With PET-OMAD-S (machine-learned potential), we obtain for CaAgTeF (space group P4/nmm) a lowest Γ-point phonon frequency excluding acoustic modes (imaginary reported as negative) of 54.04 cm-1, a mean linear thermal expansivity at 300 K of 24.34 10⁻⁶/K, a mode-averaged Grüneisen parameter at T = 300 K of 2.124, a Cp at 300 K of 99.64 J/(mol K) and an entropy (298.15 K) of 156.84 J/(mol K).

Calculations on antiperovskite AlCSc3 (space group Pm-3m, no. 221) with PET-OMAD-S (machine-learned potential) yield a lowest Γ-point phonon frequency excluding acoustic modes (imaginary reported as negative) of 182.2 cm-1, a mean linear thermal expansivity at 300 K of 7.763 10⁻⁶/K, a mode-averaged Grüneisen parameter at T = 300 K of 1.131, a Cp at 300 K of 108.25 J/(mol K) and an entropy (298.15 K) of 118.60 J/(mol K).

With PET-OMAD-S (machine-learned potential), we obtain for GaBAs2 (space group R3m) a lowest Γ-point phonon frequency excluding acoustic modes (imaginary reported as negative) of 77.22 cm-1, a mean linear thermal expansivity at 300 K of 6.107 10⁻⁶/K, a linear thermal expansion coefficient perpendicular to the c axis at 300 K of 6.834 10⁻⁶/K, an αc at 300 K of 4.652 10⁻⁶/K, a mode-averaged Grüneisen parameter at T = 300 K of 0.815 and a Cp at 300 K of 85.04 J/(mol K).

Calculations on L12 In3Sc with GGA-PBEsol yield a lowest Γ-point phonon frequency excluding acoustic modes (imaginary reported as negative) of 90.40 cm-1, a mean linear thermal expansivity at 300 K of 18.91 10⁻⁶/K, a mode-averaged Grüneisen parameter at T = 300 K of 2.019, a Cp at 300 K of 101.72 J/(mol K) and an entropy (298.15 K) of 169.84 J/(mol K).